Simulation summary

[r2SCAN meta-GGA] PuGa4 (space group Imma): ρ × λ (worst axis) = 41.5 ×10⁻¹⁶ Ω m²